DFT results

Q: What does PBEsol give for TiMnIr6 [P-6m2]?
A: The unit cell volume is 109.2 Å³ and the number of atoms in the cell is 8.

Task: estimate the PBEsol result for Al1 Lu1 O6 Y2 [R-3].
Answer: unit cell volume (hexagonal axes) 360.1 Å³, number of atoms in the cell 30 and volume per atom 12.00 Å³

Q: What does PBEsol give for beta-gallium sesquioxide [C2/m]?
A: The cell volume V (20 atoms) is 211.6 Å³ and the volume per atom is 10.58 Å³.

Q: What does SCAN give for K1 N2 P1 [Fd-3m]?
A: The unit cell volume is 404.2 Å³ and the number of atoms in the cell is 32.

Task: estimate the MACE-MPA-0 (machine-learned potential) result for eitelite Na2MgC2O6.
Answer: volume of the conventional unit cell (hexagonal axes, 33 atoms) 363.3 Å³

Task: estimate the rigid-ion Morse (force field) result for Mg1 O2 Zn1 [P-4m2].
Answer: unit cell volume 47.53 Å³ and number of formula units Z 1

Task: estimate the optB88-vdW result for Au1 Br3 F1 K1 Rb1 [Pm].
Answer: volume of the conventional unit cell (7 atoms) 206.3 Å³

Task: estimate the HISS+SOC result for C1 Hf1 Nb1 Sb1 [P6_3mc].
Answer: conventional cell volume 130.3 Å³ and number of formula units Z 2

Q: What does r2SCAN give for Ba1 Li4 Sb2 [R-3m]?
A: The cell volume (hexagonal axes) is 521.5 Å³ and the number of formula units Z is 3.

Task: estimate the r2SCAN+U+rVV10 result for WCl3 [P1].
Answer: unit-cell volume 558.0 Å³ and number of formula units Z 6

Task: estimate the r2SCAN result for As2O3 (arsenious oxide) [Fdd2].
Answer: unit-cell volume 715.8 Å³ and number of formula units Z 8

Task: estimate the r2SCAN+rVV10 result for Nb4 O13 Tl4 [F-43m].
Answer: conventional cell volume 1189 Å³ and number of atoms in the cell 84

Q: What does MS-PBEl give for Au1 Br4 K2 [P4/mmm]?
A: The unit cell volume (7 atoms) is 266.3 Å³.

Q: What does PBEsol give for Li2 Mg1 Sn1 Te4 [I-4]?
A: The cell volume V is 515.0 Å³, the number of formula units Z is 2 and the volume per atom is 32.18 Å³.

Task: estimate the optB86b-vdW result for I4 O2 Y2 Zr1 [P3m1].
Answer: unit cell volume (9 atoms) 232.8 Å³ and volume per atom 25.87 Å³

Q: What does r2SCAN give for Ag2 Au1 P1 Se4 [Pmn2_1]?
A: The conventional cell volume (Z = 2) is 387.0 Å³.

Q: What does r2SCAN give for Cl2 Fe2 O1 S2 Sr2 [I4/mmm]?
A: The unit cell volume (Z = 2) is 348.5 Å³.

Task: estimate the r2SCAN result for Nb1 Ni3 [Pm-3m].
Answer: volume of the conventional unit cell 48.66 Å³ and number of formula units Z 1

Task: estimate the PBE result for Ag2 Lu1 [I4/mmm].
Answer: unit-cell volume 124.1 Å³, number of atoms in the cell 6 and volume per atom 20.68 Å³

Q: What does MACE-MPA-0 (machine-learned potential) give for Ga2S3 [Imm2]?
A: The unit cell volume (10 atoms) is 229.8 Å³.

Task: estimate the PBEsol result for Au1 In8 Pd1 [C222].
Answer: volume of the conventional unit cell (Z = 2) 473.6 Å³

Task: estimate the r2SCAN+rVV10 result for F4 O2 Ra3 [C2/m].
Answer: unit cell volume 360.5 Å³ and number of atoms in the cell 18

Task: estimate the r2SCAN result for Na4Pt3 [P4/mmm].
Answer: cell volume 139.4 Å³ and number of formula units Z 1

Task: estimate the PBE result for Mn6 P4 Zr1 [P-6m2].
Answer: cell volume (11 atoms) 134.3 Å³

Task: estimate the r2SCAN+rVV10 result for As1 Ba1 F1 Mn1 [P4/nmm].
Answer: unit cell volume 171.7 Å³ and number of formula units Z 2

Q: What does MEAM (force field) give for β-cobalt metal?
A: The conventional cell volume is 44.20 Å³ and the number of atoms in the cell is 4.

Task: estimate the r2SCAN result for K2NiH4 [I4/mmm].
Answer: unit-cell volume 240.2 Å³, number of atoms in the cell 14 and volume per atom 17.16 Å³

Q: What does PBEsol give for Au4 In4 Sb1 Sn3 [Pm]?
A: The unit cell volume (12 atoms) is 290.1 Å³.

Task: estimate the TM result for SiS2 (silicon(IV) sulfide) [Pnnm].
Answer: cell volume V 99.77 Å³ and number of atoms in the cell 6

Task: estimate the PET-OMat-S (machine-learned potential) result for Ga1 Sb2 Y1 [C222_1].
Answer: unit-cell volume 413.9 Å³ and number of atoms in the cell 16

Task: estimate the r2SCAN result for Mn1 N1 Ti1 [P4/mmm].
Answer: cell volume V 97.74 Å³ and number of atoms in the cell 9

Q: What does PBEsol give for Pt1 Sc1 Zn1 [P-62m]?
A: The conventional cell volume (9 atoms) is 152.1 Å³.